Crystal & Space group & Theory & Unit-cell volume (22 atoms) [Å³] \\
\hline
Tl4CdI6 & P4/mnc, No. 128 & r2SCAN-L & 857.8 \\